{"formula": "TaW2Si4N9", "sg": "P3m1, trigonal", "xc": "r2SCAN", "daylight transmittance at a film thickness of 200 nm [%]": 18, "plasmonic FOM (−Re ε/Im ε) at 555 nm": 0.00, "R at 555 nm [%]": 27, "reflectance difference between polarizations at 555 nm [points]": 2}